At the r2SCAN+rVV10 shifted to the HSE06 gap level, InPb2Na2Br7 (Imm2, #44) shows a long-wavelength index of refraction of 2.10, an electronic dielectric constant of 4.42, an index of refraction at 589 nm of 2.26, a static electronic birefringence of 0.082, a 589 nm birefringence of 0.158 and an E_onset (direct absorption, α = 1/μm) of 2.68 eV.
At the r2SCAN shifted to the HSE06 gap level, Be2ZnNa2O4 (C2/m, #12) shows a long-wavelength index of refraction of 1.67, an electronic dielectric constant of 2.80, an index of refraction at 589 nm of 1.69, a static electronic birefringence of 0.070, a 589 nm birefringence of 0.076 and a Vd of 52.
According to r2SCAN shifted to the HSE06 gap + spin-orbit coupling, InBiTeS2 (P2_1/m, #11) has a long-wavelength index of refraction of 3.52, an electronic dielectric constant of 12.4, an index of refraction at 589 nm of 4.45, a static electronic birefringence of 0.212, a 589 nm birefringence of 0.723 and an E_onset (direct absorption, α = 1/μm) of 1.60 eV.
At the r2SCAN shifted to the HSE06 gap level, V4PbBa3O14 (P-1, #2) shows a long-wavelength index of refraction of 2.00, an electronic dielectric constant of 3.99, an index of refraction at 589 nm of 2.05, a static electronic birefringence of 0.067, a 589 nm birefringence of 0.078 and a Vd of 25.
According to r2SCAN shifted to the HSE06 gap, AcCeBaN3 (P2_1/m, #11) has a long-wavelength index of refraction of 2.76, an electronic dielectric constant of 7.63, an index of refraction at 589 nm of 3.26, a static electronic birefringence of 0.112, a 589 nm birefringence of 0.159 and an E_onset (direct absorption, α = 1/μm) of 2.20 eV.
At the r2SCAN+U shifted to the HSE06 gap level, CrTi3V2P6O24 (R3, #146) shows a long-wavelength index of refraction of 1.89, an electronic dielectric constant of 3.57, an index of refraction at 589 nm of 1.94, a static electronic birefringence of 0.192, a 589 nm birefringence of 0.057 and an E_onset (direct absorption, α = 1/μm) of 1.64 eV.
At the r2SCAN+rVV10 shifted to the HSE06 gap level, C14H13N3O4S (P-1) shows a long-wavelength index of refraction of 1.87, an electronic dielectric constant of 3.48, an index of refraction at 589 nm of 1.97, a static electronic birefringence of 0.252, a 589 nm birefringence of 0.374 and a Vd of 8.4.
At the r2SCAN+U shifted to the HSE06 gap level, PtMnTeO6 (P-31c, #163) shows a long-wavelength index of refraction of 2.24, an electronic dielectric constant of 5.01, an index of refraction at 589 nm of 2.34, a static electronic birefringence of 0.211, a 589 nm birefringence of 0.241 and a Vd of 16.
At the r2SCAN+U+rVV10 shifted to the HSE06 gap level, CrSr2Br6 (P2_1/c, #14) shows a long-wavelength index of refraction of 1.85, an electronic dielectric constant of 3.42, an index of refraction at 589 nm of 1.89, a static electronic birefringence of 0.024, a 589 nm birefringence of 0.029 and a Vd of 31.
According to r2SCAN+rVV10 shifted to the HSE06 gap, KAsP2S6 (P21) has a long-wavelength index of refraction of 2.38, an electronic dielectric constant of 5.66, an index of refraction at 589 nm of 2.53, a static electronic birefringence of 0.218, a 589 nm birefringence of 0.265 and a Vd of 12.
At the r2SCAN+U shifted to the HSE06 gap level, MnCa3O4 (Pmmm, #47) shows a long-wavelength index of refraction of 1.88, an electronic dielectric constant of 3.54, an index of refraction at 589 nm of 1.91, a static electronic birefringence of 0.012, a 589 nm birefringence of 0.014 and a Vd of 38.
At the r2SCAN+rVV10 shifted to the HSE06 gap level, Na3La3SnS8 (R-3m) shows a long-wavelength index of refraction of 2.28, an electronic dielectric constant of 5.18, an index of refraction at 589 nm of 2.44, a static electronic birefringence of 0.157, a 589 nm birefringence of 0.219 and an E_onset (direct absorption, α = 1/μm) of 1.91 eV.
According to r2SCAN shifted to the HSE06 gap, InHg2TlF8 (P-1, #2) has a long-wavelength index of refraction of 1.75, an electronic dielectric constant of 3.06, an index of refraction at 589 nm of 1.81, a static electronic birefringence of 0.087, a 589 nm birefringence of 0.093 and a Vd of 15.
At the r2SCAN shifted to the HSE06 gap level, LaTiO2N (P21) shows a long-wavelength index of refraction of 2.58, an electronic dielectric constant of 6.67, an index of refraction at 589 nm of 2.76, a static electronic birefringence of 0.198, a 589 nm birefringence of 0.279 and an E_onset (direct absorption, α = 1/μm) of 2.99 eV.